Computed values

Within HSE06, a Pb_Nb center in a-O-Nb (28.6 at.% Nb, balance O) (averaged over sites) (remark: this method failed its lab check; a learned potential made the glass) is found to have a transition level above valence band (-1/-3) of 2.36 eV, a transition level below conduction band (-1/-3) of 1.96 eV, a transition level above valence band (0/-3) of 1.98 eV and a transition level below conduction band (0/-3) of 2.33 eV.

Within HSE06, Al vacancy in AgAlTe2 (I-42d) is found to have a transition level above valence band (0/-1) of 0.73 eV, a transition level below conduction band (0/-1) of 1.38 eV, a transition level above valence band (-1/-2) of 0.74 eV, a transition level below conduction band (-1/-2) of 1.37 eV, a transition level above valence band (-2/-3) of 1.20 eV and a transition level below conduction band (-2/-3) of 0.91 eV.

Within r2SCAN with HSE06 band edges, a K_Ba center in orthorhombic barium strontium oxide (Ba3Sr4O7) (Immm, No. 71) (Wyck. 4i, x/a = 0, y/b = 0, z/c = 0.15) (remark: further charges may be stable) is found to have a transition level above valence band (0/-1) of 0.57 eV and a transition level below conduction band (0/-1) of 3.29 eV.

A Mg_Cu center in tetragonal AgCuHgSiSe4 (I-4, No. 82) was studied in HSE06 (remark: further charges may be stable), where its transition level above valence band (+1/0) equals 0.85 eV and its transition level below conduction band (+1/0) equals 0.00 eV.

K vacancy in KLaTe2 (R-3m) was studied in r2SCAN+rVV10 with HSE06 band edges (remark: further charges may be stable), where its transition level above valence band (0/-1) equals 0.15 eV and its transition level below conduction band (0/-1) equals 2.06 eV.

A substitutional vanadium impurity at the hafnium site in monoclinic KHfS2F (P21/m, No. 11) was studied in r2SCAN with HSE06 band edges, where its transition level above valence band (+1/0) equals 0.79 eV, its transition level below conduction band (+1/0) equals 1.96 eV, its transition level above valence band (0/-1) equals 1.45 eV, its transition level below conduction band (0/-1) equals 1.30 eV and its transition level above valence band (-1/-2) equals 2.71 eV.

Within r2SCAN+rVV10 with HSE06 band edges, a H_i center in monoclinic barium diselenide (BaSe2) (C2/c, No. 15) is found to have a transition level above valence band (+1/-1) of 0.75 eV and a transition level below conduction band (+1/-1) of 0.89 eV.

A F_i center in orthorhombic Rb2MoO2F4 (Ama2, No. 40) was studied in r2SCAN with HSE06 band edges, where its transition level above valence band (+1/0) equals 0.92 eV, its transition level below conduction band (+1/0) equals 4.20 eV, its transition level above valence band (0/-1) equals 2.78 eV and its transition level below conduction band (0/-1) equals 2.33 eV.

An O_i center in triclinic Ag2CuAsO4 (P1, No. 1) was studied in HSE06 (remark: further charges may be stable), where its transition level above valence band (0/-1) equals 0.06 eV and its transition level below conduction band (0/-1) equals 1.03 eV.

Within r2SCAN, the Be_B–V_N center in cubic boron nitride (BN) (F-43m, No. 216) is found to have a transition level above valence band (+2/+1) of 0.37 eV, a transition level above valence band (+1/0) of 0.65 eV and a transition level above valence band (0/-1) of 4.51 eV.

A V_O center in beta-lutetium pyrosilicate (Wyckoff site 2c, atomic coordinates 0, 0, 0.5) was studied in HSE06 (remark: further charges may be stable), where its transition level above valence band (+2/0) equals 4.02 eV and its transition level below conduction band (+2/0) equals 2.51 eV.

Within HSE06, Ba on Rb's site in Rb2Cu2TiS4 (P42/mcm) (remark: further charges may be stable) is found to have a transition level above valence band (+1/0) of 2.19 eV and a transition level below conduction band (+1/0) of 0.44 eV.

Within r2SCAN with HSE06 band edges, a V_O center in monoclinic titanium niobium oxide (TiNb2O7) (Cm, No. 8) (Wyckoff site 2a, x = 0.54, y = 0, z = 0.55) (remark: further charges may be stable; By its imaginary polar vibration the perfect crystal would distort at 0 K, and these numbers are for the undistorted form) is found to have a transition level above valence band (+2/+1) of 3.49 eV and a transition level below conduction band (+2/+1) of 0.04 eV.

Within HSE06, a V_B center in rhombohedral Sr6YAl(BO3)6 (R-3, No. 148) (remark: further charges may be stable) is found to have a transition level above valence band (-1/-3) of 3.20 eV and a transition level below conduction band (-1/-3) of 3.62 eV.

Within r2SCAN with HSE06 band edges, a Ge_i center in chalcopyrite BeGeP2 (remark: further charges may be stable) is found to have a transition level above valence band (+2/0) of 0.84 eV and a transition level below conduction band (+2/0) of 0.78 eV.

Within r2SCAN with HSE06 band edges, an O_P center in hexagonal Ba3(BO3)P (P63/mmc, No. 194) is found to have a transition level above valence band (+1/0) of 1.34 eV, a transition level below conduction band (+1/0) of 0.93 eV and a transition level above valence band (0/-1) of 2.00 eV.

A C_O center in monoclinic silver permanganate (AgMnO4) (P21/c, No. 14) (4e (0.2, 0.65, 0.09)) was studied in r2SCAN with HSE06 band edges, where its transition level above valence band (+2/+1) equals 0.38 eV, its transition level below conduction band (+2/+1) equals 1.06 eV, its transition level above valence band (+1/0) equals 1.02 eV and its transition level below conduction band (+1/0) equals 0.42 eV.

Within r2SCAN with HSE06 band edges, F on O's site in CuBO2 (I-42d) is found to have a transition level above valence band (+1/0) of 2.36 eV, a transition level below conduction band (+1/0) of 0.54 eV, a transition level above valence band (0/-1) of 2.40 eV and a transition level below conduction band (0/-1) of 0.50 eV.

Se vacancy in LaBiOSe2 (P4/nmm) (site 2c at 0.25 0.25 0.81) was studied in HSE06 (remark: further charges may be stable; By its imaginary polar vibration the perfect crystal would distort at 0 K, and these numbers are for the undistorted form), where its transition level above valence band (+2/+1) equals 1.02 eV, its transition level below conduction band (+2/+1) equals 0.00 eV, its transition level above valence band (+1/0) equals 1.02 eV and its transition level below conduction band (+1/0) equals 0.00 eV.

Within r2SCAN+rVV10 with HSE06 band edges, a Sn_S center in 2H-tin disulfide (remark: further charges may be stable) is found to have a transition level above valence band (+4/+2) of 1.47 eV, a transition level below conduction band (+4/+2) of 0.85 eV, a transition level above valence band (+2/0) of 1.76 eV, a transition level below conduction band (+2/0) of 0.56 eV, a transition level above valence band (0/-1) of 2.27 eV and a transition level below conduction band (0/-1) of 0.05 eV.

Within PBE0, the Ga_Sn–Ga_Sn center in rutile tin dioxide (P42/mnm, No. 136) is found to have a transition level above valence band (0/-1) of 1.03 eV and a transition level above valence band (-1/-2) of 1.84 eV.

Within HSE06, a Zn_Cu center in tetragonal AgCuZnSnTe4 (I-4, No. 82) is found to have a transition level above valence band (+1/0) of 0.44 eV and a transition level below conduction band (+1/0) of 0.00 eV.

Within PBE0, the Ta_Hf–V_Zr center in ordered Hf0.5Zr0.5O2 (Pc, No. 7) (ordered alloy phase) (remark: some electrons of Ta_Hf–v_Zr(-7) may be the host's own; Ta_Hf–v_Zr(-7) may not be converged; Ta_Hf–v_Zr can rearrange into a lower defect) is found to have a transition level above valence band (-4/-7) of 5.96 eV.

Within HSE06, a Ba_Tl center in monoclinic rubidium thallium iodide (Rb3Tl2I5) (C2/m, No. 12) is found to have a transition level above valence band (+1/0) of 3.68 eV and a transition level below conduction band (+1/0) of 0.13 eV.

Mg on Al's site in Ag2Al2SeS3 (C2) was studied in r2SCAN with HSE06 band edges, where its transition level above valence band (0/-1) equals 0.27 eV and its transition level below conduction band (0/-1) equals 2.65 eV.

Within r2SCAN with HSE06 band edges, a P_Al center in α-alumina (R-3c, No. 167) (remark: further charges may be stable) is found to have a transition level above valence band (+2/0) of 4.75 eV, a transition level below conduction band (+2/0) of 3.34 eV, a transition level above valence band (0/-1) of 6.06 eV, a transition level below conduction band (0/-1) of 2.04 eV, a transition level above valence band (-1/-2) of 6.42 eV and a transition level below conduction band (-1/-2) of 1.68 eV.

Nb on W's site in WMoSe2S2 (P-6m2) was studied in DD-RSH-CAM, where its transition level above valence band (0/-1) equals 0.09 eV and its transition level below conduction band (0/-1) equals 1.22 eV.

Within r2SCAN, an As_Hf center in a-O-Al-Hf (25 at.% Al and 12.5 at.% Hf, balance O) (averaged over sites) (remark: the same calculation in HSE06 failed its lab check; a learned potential made the glass) is found to have a transition level above valence band (+1/0) of 2.05 eV, a transition level above valence band (0/-1) of 1.37 eV and a transition level above valence band (+1/-1) of 1.71 eV.

Within r2SCAN+rVV10 with HSE06 band edges, O on Bi's site in Sr2ZnBiP (P21/m) is found to have a transition level above valence band (+1/-1) of 0.25 eV, a transition level below conduction band (+1/-1) of 0.59 eV, a transition level above valence band (-1/-2) of 0.54 eV and a transition level below conduction band (-1/-2) of 0.30 eV.

A W_i center in orthorhombic scandium tungstate (Sc2W3O12) (Pbcn, No. 60) was studied in HSE06, where its transition level above valence band (+1/0) equals 4.68 eV, its transition level below conduction band (+1/0) equals 1.07 eV, its transition level above valence band (0/-1) equals 4.88 eV and its transition level below conduction band (0/-1) equals 0.87 eV.

Within HSE06, a N_S center in monoclinic Ba6Te3SeS2 (C2/m, No. 12) is found to have a transition level above valence band (0/-1) of 1.41 eV and a transition level below conduction band (0/-1) of 0.94 eV.

Sr vacancy in Aurivillius-phase SrBi2Ta2O9 (Cmc21) was studied in r2SCAN with HSE06 band edges (remark: further charges may be stable), where its transition level above valence band (-1/-2) equals 0.92 eV and its transition level below conduction band (-1/-2) equals 2.83 eV.